Simulation summary

| crystal | space group | method | result |
|---|---|---|---|
| W<sub>3</sub>MoS<sub>8</sub> | P-6m2 | CHGNet 0.3.0+D3(BJ) (machine-learned potential) | volume of the conventional unit cell (12 atoms) 212.3 Å³ |
| Rb<sub>2</sub>NaLiCu<sub>2</sub>As<sub>2</sub> | Pm | LDA | volume of the unit cell 194.5 Å³; number of formula units Z 1 |
| β′-molybdic anhydride | - | PBEsol | volume of the unit cell (Z = 8) 436.0 Å³; volume per atom 13.63 Å³ |
| LiAg2Cd | Fm-3m | PET-OMAD-S (machine-learned potential) | cell volume V 270.5 Å³; number of atoms in the cell 16 |
| Ca5Cu | P4/mmm | r²SCAN | conventional cell volume (Z = 1) 212.5 Å³ |
| Sr<sub>2</sub>Ga<sub>3</sub>Al | P-6m2 | r²SCAN | conventional cell volume 157.4 Å³; number of atoms in the cell 6; volume per atom 26.24 Å³ |
| CrCo<sub>2</sub>GaC | P4/mmm | r²SCAN | cell volume 54.20 Å³; number of formula units Z 1 |
| CsBiTh<sub>2</sub>O<sub>6</sub> | Fm-3m | r²SCANh | conventional cell volume (40 atoms) 756.8 Å³; volume per atom 18.92 Å³ |
| Ba<sub>2</sub>GeAs<sub>2</sub> | P2<sub>1</sub>/c | PBEsol | unit cell volume 607.3 Å³; number of atoms in the cell 20 |
| BeCdSnSiP<sub>4</sub> | I-4 | r²SCAN | volume of the conventional unit cell (16 atoms) 331.9 Å³ |
| rock-salt strontium monoselenide | - | LDA | cell volume V 230.9 Å³; number of formula units Z 4 |
| HfTiNbN<sub>3</sub> | P-3m1 | PBEsol | volume of the conventional unit cell (12 atoms) 124.8 Å³ |
| Ir<sub>2</sub>ZnGa | P4/mmm | rev-vdW-DF2 | conventional cell volume 55.40 Å³; number of atoms in the cell 4; volume per atom 13.85 Å³ |
| Zr6FeTe2 | P-62m | SevenNet-0 (machine-learned potential) | unit cell volume 192.8 Å³; number of atoms in the cell 9; volume per atom 21.42 Å³ |
| Sr<sub>3</sub>Cu<sub>3</sub>Mn<sub>2</sub>O<sub>4</sub>S<sub>3</sub> | Pmm2 | r²SCAN | unit-cell volume 230.4 Å³; number of formula units Z 1; volume per atom 15.36 Å³ |
| TlCaF<sub>3</sub> | Pm-3m | LDA | unit-cell volume (5 atoms) 82.02 Å³ |
| Co2ErGe | Pnma | PBE | volume of the unit cell 248.0 Å³; number of formula units Z 4 |
| BaSrSnO<sub>4</sub> | Cmcm | HSE06 | unit cell volume (28 atoms) 437.1 Å³ |
| Ca<sub>2</sub>PdAu | Fm-3m | SOGGA | unit cell volume 347.0 Å³; number of atoms in the cell 16 |
| TaSb<sub>3</sub>O<sub>8</sub> | Pc | r²SCAN | unit-cell volume 319.9 Å³; number of formula units Z 2; volume per atom 13.33 Å³ |
| LaAu<sub>4</sub>Ge<sub>2</sub> | P4<sub>2</sub>/mnm | r²SCAN | cell volume (14 atoms) 280.0 Å³; volume per atom 20.00 Å³ |
| LiZrIrSi | F-43m | LDA | cell volume (16 atoms) 229.1 Å³; volume per atom 14.32 Å³ |
| Ba<sub>2</sub>GeSe<sub>4</sub> | Ama2 | SevenNet-0 (machine-learned potential) | unit cell volume 946.3 Å³; number of atoms in the cell 28; volume per atom 33.80 Å³ |
| WTi2O6 | P-31m | r²SCAN | volume of the conventional unit cell 94.16 Å³; number of atoms in the cell 9 |